Calculated properties

SnCaSeS [R3m] was studied in r2SCAN+rVV10, where its conventional cell volume (hexagonal axes, 12 atoms) equals 304.2 Å³.